monoclinic Br4LiY in P2/m, no. 10, -1% uniaxial strain along [010] by HSE06+D3 → longest distance from Y to its first shell of neighbours 2.813 Å, mean transverse strain 0.317 %